AlInGa2O6 (P-3m1) by SevenNet-l3i5+D3(BJ) (machine-learned potential) -> volume of the conventional unit cell 108.2 Å³, number of atoms in the cell 10
FeCrB2 (#38) by DFT (r2SCAN) -> conventional cell volume (Z = 2) 65.74 Å³, volume per atom 8.217 Å³
MnNi (#123) by DFT-PBEsol (remark: doubtful: the run may have ended in a false, metastable or unconverged electronic or spin state) -> volume of the conventional unit cell (2 atoms) 21.91 Å³, volume per atom 10.96 Å³
HgCdBr4 (#115) by PET-MAD-S 1.6+D3(BJ) (machine-learned potential) -> volume of the unit cell 196.3 Å³, number of formula units Z 1, volume per atom 32.72 Å³
Ga6Zn2Ag3 (#166) by DFT (r2SCAN) -> unit-cell volume (hexagonal axes, Z = 3) 554.1 Å³, volume per atom 16.79 Å³
SrGeBr4 (#5) by r2SCAN+rVV10 -> unit cell volume 401.4 Å³, number of atoms in the cell 12
AlBCS (#156) by rev-vdW-DF2 -> conventional cell volume (4 atoms) 48.25 Å³, volume per atom 12.06 Å³
TaNbC (P3m1) by DFT (r2SCAN) -> unit cell volume 41.88 Å³, number of formula units Z 1
In3RhMg2 (#166) by BEEF-vdW -> unit-cell volume (hexagonal axes) 401.6 Å³, number of atoms in the cell 18, volume per atom 22.31 Å³
Ga3In2N4Sb (#160) by hybrid DFT (HSE06) -> cell volume V (hexagonal axes, 30 atoms) 489.6 Å³
beryllium aluminium oxide (#62) by MS2 -> unit cell volume (28 atoms) 227.1 Å³, volume per atom 8.110 Å³
Ga2Ti2La (#139) by DFT (r2SCAN) -> volume of the unit cell (10 atoms) 214.3 Å³
PbLa2O5 (#55) by HISS -> cell volume V (16 atoms) 222.0 Å³, volume per atom 13.88 Å³
Sn2Sb2Te5 (#8) by PBEsol+D3(BJ) -> unit cell volume (Z = 2) 548.6 Å³, volume per atom 30.48 Å³
Cu4SiS4 (#215) by r2SCAN+rVV10 -> conventional cell volume (Z = 1) 144.4 Å³
SnGe3Te4 (#8) by DFT (LDA) -> unit cell volume 440.0 Å³, number of formula units Z 2
NbRh2Pd (P4/mmm) by WC -> unit cell volume 58.35 Å³, number of formula units Z 1
NbTi2Sb (#123) by DFT (r2SCAN) -> cell volume V (4 atoms) 72.41 Å³
MnFeS3 (#11) by PET-OMat-S (machine-learned potential) -> unit cell volume 154.2 Å³, number of formula units Z 2
C6H18Cl4P2Si (#14) by r2SCAN+D3(BJ) -> conventional cell volume 673.2 Å³, number of atoms in the cell 62, volume per atom 10.86 Å³
AuSr2 (#58) by vdW-DF-C09 -> cell volume V (6 atoms) 234.8 Å³
Hg4SSeTe2 (#156) by DFT-PBE -> cell volume V 526.4 Å³, number of formula units Z 2
NbGdN2S (#156) by DFT-PBE -> cell volume 76.35 Å³, number of formula units Z 1
PtYCa2Sr (#123) by DFT (r2SCAN) -> unit cell volume 181.6 Å³, number of atoms in the cell 5